Simulation summary

crystal & symmetry & system & functional & remark & result \\
\hline
TaAgTeO₆ & P3̄1c, no. 163 & holes & HSE06 with spin–orbit coupling & - & peak τ-scaled power factor σS²/τ at 300 K 17 ×10¹⁰ W/(m K² s); peak τ-scaled power factor σS²/τ at 600 K 27 ×10¹⁰ W/(m K² s); peak τ-scaled power factor σS²/τ at 900 K 29 ×10¹⁰ W/(m K² s) \\
SiSeS & Ima2, no. 46 & n-type carriers & r2SCAN with spin–orbit coupling & - & peak τ-scaled power factor σS²/τ at 300 K 6.1 ×10¹⁰ W/(m K² s); peak τ-scaled power factor σS²/τ at 600 K 15 ×10¹⁰ W/(m K² s); peak τ-scaled power factor σS²/τ at 900 K 28 ×10¹⁰ W/(m K² s) \\
langasite-type NbGa₃Ba₃Si₂O₁₄ & - & n-type carriers & HSE06 with spin–orbit coupling & - & peak τ-scaled power factor σS²/τ at 300 K 10 ×10¹⁰ W/(m K² s); peak τ-scaled power factor σS²/τ at 600 K 20 ×10¹⁰ W/(m K² s); peak τ-scaled power factor σS²/τ at 900 K 23 ×10¹⁰ W/(m K² s) \\
CaNa₂P₂O₇ & P1̄, no. 2 & n-type carriers & r2SCAN with spin–orbit coupling & - & peak τ-scaled power factor σS²/τ at 300 K 3.0 ×10¹⁰ W/(m K² s); peak τ-scaled power factor σS²/τ at 600 K 8.4 ×10¹⁰ W/(m K² s); peak τ-scaled power factor σS²/τ at 900 K 15 ×10¹⁰ W/(m K² s) \\
WYN₃ & P2₁/m, no. 11 & n-type carriers & r2SCAN with spin–orbit coupling & - & peak τ-scaled power factor σS²/τ at 300 K 3.6 ×10¹⁰ W/(m K² s); peak τ-scaled power factor σS²/τ at 600 K 9.4 ×10¹⁰ W/(m K² s); peak τ-scaled power factor σS²/τ at 900 K 15 ×10¹⁰ W/(m K² s) \\
SrAl₂P₄O₁₄ & P1̄, no. 2 & holes & HSE06 with spin–orbit coupling & The holes are so heavy that they may hop rather than move in bands, which the calculation assumes & peak τ-scaled power factor σS²/τ at 300 K 8.3 ×10¹⁰ W/(m K² s); peak τ-scaled power factor σS²/τ at 600 K 13 ×10¹⁰ W/(m K² s); peak τ-scaled power factor σS²/τ at 900 K 13 ×10¹⁰ W/(m K² s) \\
ReK₂H₉ & P6̄2m, no. 189 & n-type carriers & HSE06 with spin–orbit coupling & - & peak τ-scaled power factor σS²/τ at 300 K 20 ×10¹⁰ W/(m K² s); peak τ-scaled power factor σS²/τ at 600 K 25 ×10¹⁰ W/(m K² s); peak τ-scaled power factor σS²/τ at 900 K 25 ×10¹⁰ W/(m K² s) \\
ScBiS₃ & P2₁/m, no. 11 & holes & r2SCAN with spin–orbit coupling & The undoped crystal's own electrons and holes change the coefficient by 10 μV/K or more up to 10¹⁸ per cm³ at 900 K, and the second set's often at heavier doping and lower temperature too. Those values hang on the gap, and on giving electrons and holes the same relaxation time. r2SCAN usually makes a gap too narrow. HSE06 gives these bands a gap of 1.39 eV & peak τ-scaled power factor σS²/τ at 300 K 8.0 ×10¹⁰ W/(m K² s); peak τ-scaled power factor σS²/τ at 600 K 16 ×10¹⁰ W/(m K² s); peak τ-scaled power factor σS²/τ at 900 K 22 ×10¹⁰ W/(m K² s) \\
Zn2Si2SbAs3 & C2 & electrons & HSE06 with spin–orbit coupling & - & maximum S²σ/τ at 300 K for abs(S) ≥ 100 μV/K 2.9 ×10¹⁰ W/(m K² s); maximum S²σ/τ at 600 K for abs(S) ≥ 100 μV/K 44 ×10¹⁰ W/(m K² s) \\
beta-Li₂SO₄ & - & n-type carriers & HSE06 with spin–orbit coupling & - & peak τ-scaled power factor σS²/τ at 300 K 3.3 ×10¹⁰ W/(m K² s); peak τ-scaled power factor σS²/τ at 600 K 9.2 ×10¹⁰ W/(m K² s); peak τ-scaled power factor σS²/τ at 900 K 16 ×10¹⁰ W/(m K² s) \\
Ga₂ZnSe₄ & P4̄2m, no. 111 & n-type carriers & HSE06 with spin–orbit coupling & - & peak τ-scaled power factor σS²/τ at 300 K 3.4 ×10¹⁰ W/(m K² s); peak τ-scaled power factor σS²/τ at 600 K 13 ×10¹⁰ W/(m K² s); peak τ-scaled power factor σS²/τ at 900 K 26 ×10¹⁰ W/(m K² s) \\
Ba2MgB2S6 & C2/m & holes & r2SCAN with spin–orbit coupling & - & peak τ-scaled power factor σS²/τ at 300 K 12 ×10¹⁰ W/(m K² s); peak τ-scaled power factor σS²/τ at 600 K 28 ×10¹⁰ W/(m K² s); peak τ-scaled power factor σS²/τ at 900 K 42 ×10¹⁰ W/(m K² s) \\
BeHg₃Te₄ & I4̄2m, no. 121 & n-type carriers & HSE06 with spin–orbit coupling & - & peak τ-scaled power factor σS²/τ at 300 K 0.91 ×10¹⁰ W/(m K² s); peak τ-scaled power factor σS²/τ at 600 K 3.0 ×10¹⁰ W/(m K² s); peak τ-scaled power factor σS²/τ at 900 K 9.7 ×10¹⁰ W/(m K² s) \\